Computed values

crystal & symmetry & functional & result \\
\hline
Ti4Rb2H3F21 & No. 2 & r2SCAN & unit cell volume 893.4 Å³; number of formula units Z 2; volume per atom 14.89 Å³ \\
(SBr3)(SO3Br) & P-1 & r2SCAN+D4 & volume of the unit cell 475.4 Å³; number of formula units Z 2 \\
Co2ZnTi3 & No. 123 & r2SCAN & volume of the unit cell (Z = 1) 81.70 Å³; volume per atom 13.62 Å³ \\
ThPt2Ge2 & P4/nmm & r2SCAN+D3(BJ) & unit cell volume (10 atoms) 187.9 Å³ \\
InZr2Te4 & No. 10 & HISS & unit cell volume (Z = 1) 238.0 Å³; volume per atom 34.00 Å³ \\
Sc2Se2Te & No. 166 & rVV10 & cell volume (hexagonal axes) 403.6 Å³; number of formula units Z 3; volume per atom 26.90 Å³ \\
GaCd2AgTe4 & No. 31 & r2SCAN & conventional cell volume 527.7 Å³; number of formula units Z 2 \\
AgW3 & No. 10 & MACE-MPA-0 (machine-learned potential) & volume of the unit cell 64.47 Å³; number of atoms in the cell 4 \\
γ-gallium selenide & No. 160 & LDA & unit cell volume (hexagonal axes, 12 atoms) 284.1 Å³ \\
ZnLa2BaSe5 & No. 140 & r2SCAN & volume of the conventional unit cell 988.6 Å³; number of atoms in the cell 36; volume per atom 27.46 Å³ \\
RhMnSb & No. 216 & r2SCAN & unit cell volume (12 atoms) 227.1 Å³ \\
MoPt4 & I4/mmm & r2SCAN & cell volume V 152.3 Å³; number of atoms in the cell 10; volume per atom 15.23 Å³ \\
CsGeBiI6 & No. 149 & r2SCAN & volume of the conventional unit cell 463.9 Å³; number of atoms in the cell 9 \\
Ga2WTa2 & No. 127 & r2SCAN & unit-cell volume (Z = 2) 158.9 Å³ \\
Zn16Si16PN31 & No. 1 & r2SCANh & cell volume 668.8 Å³; number of atoms in the cell 64 \\
SnIrFe & No. 216 & r2SCAN & unit cell volume (Z = 4) 222.1 Å³ \\